DFT results

- NaHg6Zn [I-42m]: r²SCAN+rVV10 unit cell volume (16 atoms) 393.6 Å³, volume per atom 24.60 Å³
- orthorhombic MnRhPtNi [Pmmm, no. 47]: r2SCAN meta-GGA (remark: doubtful) unit cell volume (4 atoms) 53.65 Å³
- alunite (KAl$_{3}$(SO$_{4}$)$_{2}$(OH)$_{6}$): rVV10 unit cell volume (hexagonal axes) 739.4 Å³, number of atoms in the cell 78
- Ca6S5 [C2/m]: r²SCAN+D4 unit cell volume 544.5 Å³, number of formula units Z 2
- zinc-blende CdSe [F$\bar{4}$3m, no. 216]: SCAN unit cell volume 227.9 Å³, number of formula units Z 4
- SeS [P1]: PET-MAD-S 1.6+D3(BJ) (machine-learned potential) (remark: doubtful: it relaxed to a cell whose proportions differ from the given one's by over 8%) unit cell volume 160.5 Å³, number of atoms in the cell 6
- orthorhombic TlTaO$_{4}$ [Cmc2$_{1}$, no. 36]: SevenNet-l3i5 (machine-learned potential) (remark: doubtful) unit cell volume (24 atoms) 345.5 Å³, volume per atom 14.39 Å³
- orthorhombic Na$_{2}$Pd$_{3}$Se$_{4}$ [Immm, no. 71]: r2SCAN meta-GGA unit cell volume (Z = 2) 382.9 Å³